Computed values

Crystal & Space group & System & Functional & Remark & Result \\
\hline
hexagonal Pt$_2$Au$_7$ & P-62m, No. 189 & - & r²SCAN & - & CIE L* 82; CIELAB a* 0.00; CIELAB yellow-blue coordinate b* 6; CIE 1976 a,b chroma 6 \\
tetragonal Mg$_3$NbPd$_{12}$ & P4/mmm, No. 123 & - & r²SCAN & - & minimum niobium–palladium bond distance d$_{min}$ 2.74 Å; Pd–Pd nearest-neighbor distance 2.74 Å; minimum magnesium–palladium bond distance d$_{min}$ 2.76 Å \\
Co2TaTe2 & Pnma & - & r²SCAN+rVV10 & - & elastic constant C$_{11}$ 48.8 GPa; elastic constant C$_{12}$ 20.3 GPa; elastic constant C$_{13}$ 17.6 GPa; elastic constant C$_{22}$ 153 GPa; elastic constant C$_{23}$ 42.8 GPa; elastic constant C$_{33}$ 176 GPa \\
Y6RhTe5 & C2/m & - & HSE & - & calculated band-gap energy 0.00 eV \\
BaNi2F6 & P-31m & - & r²SCAN+U & - & energy above the ground-state hull 28 meV atom⁻¹; crystal density 4.48 g/cm3 \\
trigonal Cu$_3$Ir$_4$Si$_2$ & P-3m1, No. 164 & - & MACE-MPA-0 (machine-learned potential) & without LO-TO splitting & top zone-centre optical mode 296 cm⁻¹ \\
trigonal Sn$_4$Si$_3$C & P3m1, No. 156 & +2.25% (0001) biaxial strain, out-of-plane dimension fixed & MACE-MPA-0 (machine-learned potential) & - & lowest zone-center optical phonon frequency (negative if imaginary) 43.80 cm⁻¹ \\
tetragonal Y$_2$MnAlC & P4/mmm, No. 123 & - & r²SCAN & - & Weiss temperature -803 K; largest spin-wave velocity 96 km/s \\
trigonal FeScIrO$_6$ & P-31c, No. 163 & - & r²SCAN+U & - & depth of the other spin channel's band edge below the valence band maximum 0.59 eV; CBM offset between the two spin channels 1.45 eV \\
MgS & P42/mnm & +2% biaxial strain in the (110) plane & GGA-PBEsol & - & lowest zone-center optical phonon frequency (negative if imaginary) 47.27 cm⁻¹; average lattice thermal conductivity at room temperature 16.48 W/(m K); basal-plane (⊥ c) lattice thermal conductivity at room temperature 14.42 W/(m K); lattice thermal conductivity parallel to c (300 K) 20.61 W/(m K); directionally averaged lattice thermal conductivity at room temperature without isotope scattering 16.97 W/(m K) \\
CuPt-ordered Ga$_{0.5}$Al$_{0.5}$As & - & O replacing As, crystallographic site 3a located at 0, 0, 0.12 & r²SCAN with HSE06 band edges & further charges may be stable & zero-phonon line (ZPL) for hole capture at q = -1 1.07 eV; reorganization energy for hole capture by the q = -1 defect 0.66 eV; average vibrational quantum for hole capture by a center of charge -1 13 meV; lower bound on the HR factor for hole capture at charge -1 52.2; classical activation barrier to radiationless hole capture at a centre of charge -1 0.06 eV \\
tetragonal K$_2$CaZr(C$_2$O$_4$)$_4$·8H$_2$O & I-4, No. 82 & - & r²SCAN+rVV10 & - & ⟨V$_{Bader}$⟩(K) 19.6 Å^3; ⟨V$_{Bader}$⟩(Ca) 11.4 Å^3; ⟨V$_{Bader}$⟩(Zr) 9.8 Å^3; ⟨V$_{Bader}$⟩(H) 2.1 Å^3; ⟨V$_{Bader}$⟩(C) 5.4 Å^3; ⟨V$_{Bader}$⟩(O) 17.3 Å^3 \\
tetragonal MgGaAlTe$_4$ & I-4, No. 82 & - & r²SCAN+rVV10 & - & single-axis rms displacement u$_{rms}$ (Mg, 0 K) 0.063 Å; single-axis rms displacement u$_{rms}$ (Ga, 0 K) 0.047 Å; single-axis rms displacement u$_{rms}$ (Al, 0 K) 0.055 Å; single-axis rms displacement u$_{rms}$ (Te, 0 K) 0.042 Å \\
P6/mmm YSi2(10-10) on R-3m NaHoS2(10-14) & - & - & r²SCAN+rVV10 & - & shortest interfacial contact distance 2.76 Å; dipole potential step across the interface 0.94 eV \\
monoclinic ordered MoS$_{1.75}$Te$_{0.25}$ & Cm, No. 8 & neutral S vacancy defect (site 4 of 7), 24-atom supercell, elemental reference states & MS-B86bl & doubtful: it includes the strain energy of another functional's geometry & formation energy 2.56 eV \\
orthorhombic ordered VSe$_{0.5}$S$_{0.5}$ & Pmc2$_1$, No. 26 & - & PBEsol+DMFT & - & largest paramagnetic-state d-shell local moment at long times 0.316 Bohr magnetons; maximum short-time (τ = 0) d-shell moment 1.878 Bohr magnetons; quasiparticle mass enhancement 1.396 \\
orthorhombic Ba$_2$AgAuIn & Imm2, No. 44 & uniaxially strained by +2.4% along [010] & PET-MAD-S 1.6 (machine-learned potential) & - & volume 31.4 Å³/atom \\
tetragonal ordered BeSn$_{0.5}$Si$_{0.5}$P$_2$ & I-4, No. 82 & - & r²SCAN & signs depend on the cell's orientation & ionic contribution to the Pockels coefficient r$_{63}$ 0.00 pm/V; ionic contribution to the Pockels coefficient r$_{41}$ 0.34 pm/V; ionic contribution to the Pockels coefficient r$_{51}$ -0.05 pm/V; ionic contribution to the Pockels coefficient r$_{13}$ -0.14 pm/V \\
cubic K$_3$SrNb$_4$O$_{12}$ & Im-3m, No. 229 & (100) surface & r²SCAN & - & surface energy γ 1.05 J m⁻² \\
tetragonal Y$_2$Ni$_4$AuGe$_3$ & P-4m2, No. 115 & - & r²SCAN & - & volume-normalised absorption cross-section of a small spherical particle in water over 400–700 nm 23 μm²/μm³; volume-normalised absorption cross-section of a small spherical particle in water over 700–1350 nm 7.0 μm²/μm³ \\
cubic Sr$_6$TiO$_8$ & Fm-3m, No. 225 & - & r²SCAN & - & F$_{vib}$ including zero-point energy at 50 K 49 meV atom⁻¹; F$_{vib}$ including zero-point energy at 100 K 46 meV atom⁻¹; F$_{vib}$ including zero-point energy at 200 K 34 meV atom⁻¹; F$_{vib}$ including zero-point energy at 298 K 13 meV atom⁻¹; F$_{vib}$ including zero-point energy at 600 K -91 meV atom⁻¹; F$_{vib}$ including zero-point energy at 1000 K -287 meV atom⁻¹ \\
tetragonal TiPd$_2$Al$_3$ & P4/mmm, No. 123 & - & r²SCAN & - & incompressibility 149 GPa \\
hexagonal MgHfIn & P6$_3$/mmc, No. 194 & - & r²SCAN & - & D(E$_F$) with spin-orbit interaction 0.30 per eV per atom \\
monoclinic CsCdPO$_4$ (cesium cadmium phosphate) & P2$_1$, No. 4 & - & r²SCAN & - & powder d$_{eff}$ 0.77 pm/V; max. d$_{SHG}$ (all polarizations parallel) 1.10 pm/V; Miller δ 0.152 pm/V \\